Crystal; Symmetry; Case; Method; Formation energy [eV/atom]
AlPS2TeSe; P1; 2 + 2 superlattice; PBEsol; -0.4